Calculated properties

dielectric-dependent PBE0 predicts that B0.6Ta0.4O1.9/GaN (remark: a learned potential made the glass) has a theoretical insulator gap of 6.770 eV.
dielectric-dependent PBE0 predicts that Y2O3/In2AsP (remark: a learned potential made the glass; this method failed its lab check) has a theoretical insulator gap of 5.463 eV.
dielectric-dependent PBE0 predicts that amorphous Ca2Sc2O5 on GaN (remark: a learned potential made the glass) has a theoretical insulator gap of 5.65 eV.
dielectric-dependent PBE0 predicts that Hf0.9Nb0.1O2.05/4H-SiC (remark: a learned potential made the glass) has a theoretical insulator gap of 5.882 eV.